## V₂Ru₄BeAs [P4/mmm]
r2SCAN meta-GGA results
total spin moment per formula unit: 0.00 μB

## cerium oxytelluride (Ce₂O₂Te) [P3̄m1]
DFT-LDA results
remark: another spin order may be lower
total spin moment per formula unit: 1.89 μB

## Heusler MnCo₂Sb
TM results
total spin moment per formula unit: 6.0 μB

## TiReTe4 [P-6m2]
DFT (PBE) results
total spin moment per formula unit: 0.22 μB

## HfZrCrN₃ [P3m1]
DFT (PBEsol) results
total spin moment per formula unit: 0.00 μB

## ScTiFe₂Co₄ [P4/mmm]
r2SCAN meta-GGA results
total spin moment per formula unit: 10.8 μB

## FeCoB₂ [Amm2]
DFT (PBE) results
remark: other calculations of this phase find no net moment
total spin moment per formula unit: 0.86 μB

## nickel orthovanadate (Ni₃V₂O₈) [Cmce]
r2SCAN meta-GGA results
remark: the magnetic order is undecided
total spin moment per formula unit: 2.00 μB

## TlLaO₃ [Pnma]
HSE06 hybrid DFT results
total spin moment per formula unit: 0.00 μB

## Hf₄C₃ [Pm3̄m]
r2SCAN meta-GGA results
total spin moment per formula unit: 0.00 μB

## PbO [P213]
r2SCAN meta-GGA results
total spin moment per formula unit: 0.00 μB

## Ta₃Fe₃Co₅Sn [Cm]
MS-PBEl results
remark: another spin order may be lower
total spin moment per formula unit: 7.68 μB